Calculated properties

r2SCAN run on Dy₂O₂S (No. 164), O–S antisite pair, charge: 0 finished: antisite pair formation energy (nearby sites) = 3.61 eV
r2SCAN run on ScPt2In (Fm-3m), In and Sc on each other's sites, charge: 0 finished: antisite pair formation energy (nearby sites) = 0.67 eV
r2SCAN run on VAs₂ (No. 12), As–V antisite pair, charge: 0 finished: antisite pair formation energy (nearby sites) = 3.97 eV
r2SCAN run on Sr5(PO4)3F (P63/m), F and O on each other's sites, charge: 0 finished: antisite pair formation energy (nearby sites) = 3.21 eV
r2SCAN+rVV10 run on Ba₅In₄Te₄S₇ (No. 44), Ba–In antisite pair, charge: 0 (remark: ends as another defect, in which an exchanged atom lies far from the site that it was given) finished: antisite pair formation energy (nearby sites) = 2.44 eV
r2SCAN run on Ni₇Ir (No. 225), Ir–Ni antisite pair, charge: 0 finished: antisite pair formation energy (nearby sites) = -0.14 eV
r2SCAN run on Be₂GeSiAs₄ (No. 82), Ge–Si antisite pair, charge: 0 finished: antisite pair formation energy (nearby sites) = 0.01 eV
r2SCAN run on Sc₂TiRh₅B₂ (No. 127), Sc–Ti antisite pair, charge: 0 finished: antisite pair formation energy (nearby sites) = 0.72 eV